Crystal, Space group, Theory, Remark, Result
NbLaGe3, P63/mmc, r²SCAN+rVV10, -, net magnetic moment per f.u. 0.00 Bohr magnetons
B2 HfCo, Pm-3m, r²SCAN+D3, -, net magnetic moment per f.u. 0.97 Bohr magnetons
NaB2F8, C2/m, r²SCAN+rVV10, -, total magnetic moment per formula unit 1.00 μB
ZnCu2SiTeSe3, Cm, r²SCAN+rVV10, -, net magnetic moment per f.u. 0.00 Bohr magnetons
K2CuSe2O8, P-1, r²SCAN+U, -, total spin moment per formula unit 1.00 μB
Nb2TaC3, C2/m, r²SCAN, -, magnetic moment 0.00 μB per formula unit
Rh2ZnSe4, Fd-3m, GGA-PBEsol, -, total magnetic moment 0.00 μB/formula unit
Th2In, I4/mcm, r²SCAN+rVV10, -, net magnetic moment 0.00 μB/formula unit
PbU, I41/amd, LDA, other calculations of this phase find no net moment, total magnetic moment per formula unit 2.56 μB
CaSrSi2F12, R-3, r²SCAN, -, total spin moment 0.00 μB/formula unit
Tc2ReSe4, P1, r²SCAN, -, net magnetic moment 0.99 μB per formula unit
RbGeF3, Amm2, r²SCAN, -, total magnetic moment per formula unit 0.00 μB